When ZnBeS2 (Pna21) (at 600 K) is calculated with r2SCAN, the 3rd-order/2nd-order force ratio in percent for thermal displacements with classical statistics is 25, the percentage contribution of four-phonon processes to the scattering of heat-carrying phonons is 12 and the Wigner coherence term as a percentage of total κ_L is 3.
When palmierite-type Ba3V2O8 (at 300 K) is calculated with r2SCAN, the 3rd-order/2nd-order force ratio in percent for thermal displacements with classical statistics is 16, the percentage contribution of four-phonon processes to the scattering of heat-carrying phonons is 40 and the Wigner coherence term as a percentage of total κ_L is 34.
When GaCrS3 (Pnma, orthorhombic) (at 600 K) is calculated with r2SCAN, the 3rd-order/2nd-order force ratio in percent for thermal displacements with classical statistics is 23, the percentage contribution of four-phonon processes to the scattering of heat-carrying phonons is 10 and the Wigner coherence term as a percentage of total κ_L is 2.
When Sr3MgPtO6 (R-3c, rhombohedral) (at 300 K) is calculated with r2SCAN, the 3rd-order/2nd-order force ratio in percent for thermal displacements with classical statistics is 15, the percentage contribution of four-phonon processes to the scattering of heat-carrying phonons is 5 and the Wigner coherence term as a percentage of total κ_L is 8.
When In3TeSe3 (R-3, rhombohedral) (at 300 K) is calculated with r2SCAN+rVV10, the 3rd-order/2nd-order force ratio in percent for thermal displacements with classical statistics is 21, the percentage contribution of four-phonon processes to the scattering of heat-carrying phonons is 9 and the Wigner coherence term as a percentage of total κ_L is 9.
When alpha-V2O5 (Pmmn, orthorhombic) (at 600 K) is calculated with r2SCAN+rVV10, the 3rd-order/2nd-order force ratio in percent for thermal displacements with classical statistics is 21, the percentage contribution of four-phonon processes to the scattering of heat-carrying phonons is 21 and the Wigner coherence term as a percentage of total κ_L is 17.
When BiSbSe3 (Pnma, orthorhombic) (at 300 K) is calculated with r2SCAN+rVV10, the 3rd-order/2nd-order force ratio in percent for thermal displacements with classical statistics is 20, the percentage contribution of four-phonon processes to the scattering of heat-carrying phonons is 7 and the Wigner coherence term as a percentage of total κ_L is 16.
We ran r2SCAN+U on Sr2AlVO5 (Ima2) (at 300 K) and found that its 3rd-order/2nd-order force ratio in percent for thermal displacements with classical statistics is 15, its percentage contribution of four-phonon processes to the scattering of heat-carrying phonons is 6 and its Wigner coherence term as a percentage of total κ_L is 10.
We ran r2SCAN on Zn3P2S8 (P-4n2, tetragonal) (at 300 K) and found that its 3rd-order/2nd-order force ratio in percent for thermal displacements with classical statistics is 16, its percentage contribution of four-phonon processes to the scattering of heat-carrying phonons is 11 and its Wigner coherence term as a percentage of total κ_L is 4.
We ran r2SCAN on LiNO3 (R-3c, rhombohedral) (at 300 K) and found that its 3rd-order/2nd-order force ratio in percent for thermal displacements with classical statistics is 14.
We ran r2SCAN on CaMg2SbN (P4/mmm, tetragonal) (at 600 K) and found that its 3rd-order/2nd-order force ratio in percent for thermal displacements with classical statistics is 20, its percentage contribution of four-phonon processes to the scattering of heat-carrying phonons is 26 and its Wigner coherence term as a percentage of total κ_L is 11.
When LaCuSeS (P2_1/c, monoclinic) (at 300 K) is calculated with r2SCAN, the 3rd-order/2nd-order force ratio in percent for thermal displacements with classical statistics is 20, the percentage contribution of four-phonon processes to the scattering of heat-carrying phonons is 15 and the Wigner coherence term as a percentage of total κ_L is 13.
When CrSb3(PO4)6 (R3, rhombohedral) (at 300 K) is calculated with r2SCAN+U, the 3rd-order/2nd-order force ratio in percent for thermal displacements with classical statistics is 13, the percentage contribution of four-phonon processes to the scattering of heat-carrying phonons is 26 and the Wigner coherence term as a percentage of total κ_L is 28.
We ran r2SCAN on Zn2TaN3 (Cmc2_1, orthorhombic) (at 600 K) and found that its 3rd-order/2nd-order force ratio in percent for thermal displacements with classical statistics is 22, its percentage contribution of four-phonon processes to the scattering of heat-carrying phonons is 13 and its Wigner coherence term as a percentage of total κ_L is 3.
We ran r2SCAN+U on MgFe(CO3)2 (P-1) (at 300 K) and found that its 3rd-order/2nd-order force ratio in percent for thermal displacements with classical statistics is 13, its percentage contribution of four-phonon processes to the scattering of heat-carrying phonons is 8 and its Wigner coherence term as a percentage of total κ_L is 3.
When CoMnSeO6 (C2/c) (at 600 K) is calculated with r2SCAN+U, the 3rd-order/2nd-order force ratio in percent for thermal displacements with classical statistics is 17, the percentage contribution of four-phonon processes to the scattering of heat-carrying phonons is 6 and the Wigner coherence term as a percentage of total κ_L is 7.
We ran r2SCAN+U+rVV10 on CsW3Br3Cl4 (P-31c) (at 300 K) and found that its 3rd-order/2nd-order force ratio in percent for thermal displacements with classical statistics is 15, its percentage contribution of four-phonon processes to the scattering of heat-carrying phonons is 18 and its Wigner coherence term as a percentage of total κ_L is 37.
We ran r2SCAN on scheelite-type YVO4 (at 300 K) and found that its 3rd-order/2nd-order force ratio in percent for thermal displacements with classical statistics is 14, its percentage contribution of four-phonon processes to the scattering of heat-carrying phonons is 3 and its Wigner coherence term as a percentage of total κ_L is 6.
When RuIrF6 (R-3, rhombohedral) (at 600 K) is calculated with r2SCAN, the 3rd-order/2nd-order force ratio in percent for thermal displacements with classical statistics is 24, the percentage contribution of four-phonon processes to the scattering of heat-carrying phonons is 18 and the Wigner coherence term as a percentage of total κ_L is 6.
When AgNbS3 (Cmcm, orthorhombic) (at 300 K) is calculated with r2SCAN, the 3rd-order/2nd-order force ratio in percent for thermal displacements with classical statistics is 15, the percentage contribution of four-phonon processes to the scattering of heat-carrying phonons is 25 and the Wigner coherence term as a percentage of total κ_L is 4.
When CaScGaS4 (Imma) (at 600 K) is calculated with r2SCAN, the 3rd-order/2nd-order force ratio in percent for thermal displacements with classical statistics is 28, the percentage contribution of four-phonon processes to the scattering of heat-carrying phonons is 10 and the Wigner coherence term as a percentage of total κ_L is 12.
We ran r2SCAN+rVV10 on GaTeCl (Pnnm, orthorhombic) (at 600 K) and found that its 3rd-order/2nd-order force ratio in percent for thermal displacements with classical statistics is 26, its percentage contribution of four-phonon processes to the scattering of heat-carrying phonons is 24 and its Wigner coherence term as a percentage of total κ_L is 9.
When Ba3AlP3 (Cmce, orthorhombic) (at 600 K) is calculated with r2SCAN+rVV10, the 3rd-order/2nd-order force ratio in percent for thermal displacements with classical statistics is 29, the percentage contribution of four-phonon processes to the scattering of heat-carrying phonons is 12 and the Wigner coherence term as a percentage of total κ_L is 26.
We ran r2SCAN on K2Ti(IO3)6 (R-3) (at 300 K) and found that its 3rd-order/2nd-order force ratio in percent for thermal displacements with classical statistics is 16, its percentage contribution of four-phonon processes to the scattering of heat-carrying phonons is 9 and its Wigner coherence term as a percentage of total κ_L is 30.